We ran r2SCAN+rVV10 with HSE06 band edges on a bilayer with tin disulfide on top of gallium germanium telluride (remark: unreliable, as it has next to no gap) and found that its conduction band lineup (SnS$_2$ measured from GaGeTe) is -1.17 eV.
We ran r2SCAN+rVV10 with HSE06 band edges on WTeSe on MoSTe and found that its conduction band lineup (WTeSe measured from MoSTe) is -0.588 eV.
When a bilayer with SrFI on top of molybdenum diselenide is calculated with r2SCAN+rVV10 with HSE06 band edges, the conduction band lineup (SrFI measured from MoSe$_2$) is 2.01 eV.
When a bilayer with ZnPS$_3$ on top of PtSSe is calculated with r2SCAN+rVV10 with HSE06 band edges, the conduction band lineup (ZnPS$_3$ measured from PtSSe) is 0.527 eV.
We ran r2SCAN+rVV10 with HSE06 band edges on a bilayer with tungsten sulfoselenide on top of MoTeS and found that its conduction band lineup (WSeS measured from MoTeS) is 0.726 eV.